1. Ba3TaAs3O (Pnma), Ag-for-Ba substitution: the study of a defect (r²SCAN+rVV10, against HSE06's band edges, with one trapped carrier's self-interaction removed) energy of formation of the defect with the Fermi energy at the gap centre, in the growth limit that favours it 1.73 eV
2. C12H10Cl3N2Sb (P-1), (1-10) face, terminated by H over Cl, from the bulk band edges: r²SCAN+rVV10 surface electron affinity χ 3.81 eV
3. Cu(001) coating on Ca-ended CaSnO3(010): r²SCAN+rVV10 with HSE06 band edges n-type Schottky barrier 0.534 eV
4. Y3BiRu4O14 (R-3m): r2SCAN vib. free energy (50 K) 63 meV per atom, vib. free energy (100 K) 62 meV per atom, vib. free energy (200 K) 53 meV per atom, vib. free energy (298 K) 36 meV per atom, vib. free energy (600 K) -52 meV per atom, vib. free energy (1000 K) -224 meV per atom
5. KAuS2 (Pmmm): PBEsol lowest ω_opt(Γ) (< 0 if imaginary) 75.18 cm-1
6. Ba4Bi3ScO12 (Im-3m): r2SCAN real part of the dielectric function at 633 nm 5.1, absorptive part ε_2 of the complex permittivity for 633 nm light 2.3
7. InTa6Cl18 (R-3): r²SCAN shifted to the HSE06 gap direct-transition absorption coefficient α(589 nm) 5.1 per μm
8. RuRh5Al6 (Immm), Ga-for-Al substitution (next to 6 Rh and 2 Ru), sublattice concentration 1/12: HSE06 substitution energy E_sub 0.85 eV
9. Sc6SbS4 (Cmcm): r²SCAN+rVV10 shear modulus 45 GPa, elastic modulus (E) 117 GPa
10. ScCo4Sn2Ge4 (I-42m): r2SCAN imaginary part of the dielectric constant due to interband transitions at 0.5 eV 22, imaginary part of the dielectric constant due to interband transitions at 0.75 eV 16, imaginary part of the dielectric constant due to interband transitions at 1 eV 10, imaginary part of the dielectric constant due to interband transitions at 1.25 eV 12, imaginary part of the dielectric constant due to interband transitions at 1.5 eV 21, imaginary part of the dielectric constant due to interband transitions at 2 eV 24
11. ThIr5(10-10)/Ru(10-10) stack: r²SCAN+rVV10 work of separation W_sep 5.61 J m⁻², shortest nearest-neighbor distance across the interface 2.66 Å, work function of ThIr5 minus that of Ru 0.758 eV
12. clinohedrite (CaZnSiO4·H2O), calculated at 300 K: r2SCAN frequency ω at which the normalized cumulative κ_L of 100 nm grains reaches 50% 74 cm-1, frequency ω at which the normalized cumulative κ_L of 100 nm grains reaches 90% 178 cm-1
13. Pt2Sn (I4/mmm), (100) face, 9.8 Å thick film: r²SCAN+SOC (remark: doubtful: it includes the strain energy of another functional's geometry) γ_surf 1.42 J m⁻²
14. Sc3ZrNi4 (R-3m): r2SCAN imaginary part of the dielectric constant due to interband transitions at 3 eV 13, imaginary part of the dielectric constant due to interband transitions at 5 eV 11
15. alpha-lithium oxide, calculated at 300 K: r2SCAN median mean free path Λ of thermal energy carriers 11 nm, median speed of heat-carrying phonons 5.7 km/s, median lifetime of heat-carrying phonons 1.9 ps
16. Lu3As2Se (Immm), spin-orbit: if heavy: the Boltzmann equation for a metal (r²SCAN, scaled by Ziman's formula, with PBEsol's spin-orbit correction) r2SCAN Ziman electron-phonon resistivity at 77 K, SOC-corrected where applicable 2.74 μΩ-cm
17. CsBeAs (C2/m): r²SCAN+rVV10 average volume per atom 28.5 Å³ per atom
18. Mg6ZnO7 (I4/mmm): PET-OMAD-S (machine-learned potential) lowest ω_opt(Γ) (< 0 if imaginary) 113.3 cm-1, average κ_L at 300 K 19.12 W/m-K, lattice thermal conductivity perpendicular to the c axis at 300 K 22.89 W/m-K, isotopically pure lattice thermal conductivity κ_pure at 300 K, averaged over x, y and z 20.19 W/m-K
19. Co3N (tricobalt nitride) (P6322): r2SCAN formation energy from the elements 0.17 eV per atom
20. La2MgGa3 (Fmmm): r2SCAN net magnetic moment μ 0.05 Bohr magnetons per atom
21. MgCuAs (P4/nmm): HSE06 theoretical minimum direct band gap 0.41 eV, theoretical band-gap energy (incl. SOC) 0.15 eV, theoretical direct band gap with SOC 0.33 eV
22. C20H18N2O6 (P-1): r²SCAN+rVV10 average Bader charge of C 0.42 e, average Bader charge of H 0.06 e, average Bader charge of O -1.17 e, average Bader charge of N -1.23 e
23. CdGaSbS (R3m), Ga antisite on the Cd site: r²SCAN+rVV10 with HSE06 band edges (remark: further charges may be stable) transition level ε(+1/-1) measured from the VBM 0.87 eV, transition level ε(+1/-1) measured down from the CBM 0.04 eV
24. HfRuSi (P-62m): r2SCAN real part of the dielectric function at 633 nm 13, absorptive part ε_2 of the complex permittivity for 633 nm light 22